crystal; symmetry; theory; result
monoclinic Si₃GeC₆; Cm; PET-MAD-S 1.6 (machine-learned potential); "unit cell volume 201.3 Å³; number of formula units Z 2"
trigonal InSc₄GaN₆; P3m1; PET-OMAD-S (machine-learned potential); "volume of the unit cell (12 atoms) 133.1 Å³; volume per atom 11.09 Å³"
tetragonal Sr₂H₂IBr; P4/nmm; r²SCAN+rVV10; "volume of the conventional unit cell 282.2 Å³; number of atoms in the cell 12"
violarite (Ni₂FeS₄); -; LDA; unit cell volume (Z = 8) 769.7 Å³
trigonal SrAs₂O₆; P3̄1m; HSE06; "unit-cell volume (Z = 1) 111.6 Å³; volume per atom 12.40 Å³"
Ge2S3Se; P3m1; optB88-vdW; "unit-cell volume 127.1 Å³; number of atoms in the cell 6"
cubic Co₂Zr; Fd3̄m; PBE; volume of the unit cell (24 atoms) 328.0 Å³
Mn3Ir; P63/mmc; r2SCAN; "unit-cell volume 113.0 Å³; number of atoms in the cell 8"
monoclinic SiSSe; Cc; PBE0; "volume of the unit cell 295.3 Å³; number of formula units Z 4"
tetragonal PbMoHf₂; P4/mmm; MACE-MPA-0 (machine-learned potential); "unit-cell volume (Z = 1) 82.77 Å³; volume per atom 20.69 Å³"
cubic NiCr₂; Fd3̄m; PET-OMat-S (machine-learned potential); "cell volume V 280.8 Å³; number of formula units Z 8"
SrScPt2Ga4; Amm2; r2SCAN; unit-cell volume (Z = 2) 298.1 Å³
monoclinic Zr₃Hf₄N; C2; r2SCAN; "unit cell volume 652.2 Å³; number of atoms in the cell 32; volume per atom 20.38 Å³"
monoclinic Al₂Ga₄SbPAs₄; C2; LDA; "volume of the conventional unit cell 544.7 Å³; number of formula units Z 2"
hexagonal InCa₃N₃; P6₃/m; PBEsol; cell volume (14 atoms) 235.2 Å³
tetragonal Co₂ZrP₂; I4/mmm; HSE06; "conventional cell volume 125.4 Å³; number of formula units Z 2"
cubic MnCrW₂; Fm3̄m; rev-vdW-DF2; "conventional cell volume 213.7 Å³; number of formula units Z 4; volume per atom 13.35 Å³"
trigonal Ga₈TeSe₄S₃; P3m1; PET-OMAD-S+D3(BJ) (machine-learned potential); "cell volume 358.6 Å³; number of formula units Z 1; volume per atom 22.41 Å³"
cubic InFe₃; Fm3̄m; WC; "volume of the conventional unit cell 211.6 Å³; number of formula units Z 4"
monoclinic SnSiO₄; P2; rigid-ion Morse (force field); "cell volume V 288.6 Å³; number of formula units Z 3"
tetragonal SnHgLi₂Se₄; I4̄2m; r²SCAN+rVV10; "unit cell volume 411.8 Å³; number of formula units Z 2"
fluorite CdF₂; -; r2SCAN; volume of the unit cell (12 atoms) 156.5 Å³
tetragonal CoCaB; P4/nmm; r²SCAN+rVV10; unit cell volume (6 atoms) 101.3 Å³
Cs2BaEuI6; R3; PBE; "conventional cell volume (hexagonal axes) 1732 Å³; number of atoms in the cell 30; volume per atom 57.73 Å³"
BaZn2AlSn; Fmm2; GAM; "conventional cell volume 496.6 Å³; number of atoms in the cell 20; volume per atom 24.83 Å³"
monoclinic HfCl₂Br₂; P2/c; PET-OMat-S+D3(BJ) (machine-learned potential); "unit-cell volume (Z = 2) 301.5 Å³; volume per atom 30.15 Å³"
MgCu2; Fd-3m; PET-OMat-S (machine-learned potential); "volume of the conventional unit cell 345.1 Å³; number of formula units Z 8"
trigonal SnY₃Mg₂; P3̄m1; SevenNet-l3i5 (machine-learned potential); volume of the conventional unit cell (Z = 1) 160.6 Å³
cubic NbHf; Fd3̄m; MACE-MPA-0 (machine-learned potential); "unit cell volume 323.9 Å³; number of atoms in the cell 16"
monoclinic Ti₂TaSe₆; C2/m; rVV10; unit cell volume (Z = 2) 408.3 Å³
tetragonal PbSn₃SSe₂Te; I4/mmm; r2SCAN; cell volume (Z = 4) 914.5 Å³
cubic SnIn; Pm3̄m; LDA; "cell volume V (Z = 1) 50.14 Å³; volume per atom 25.07 Å³"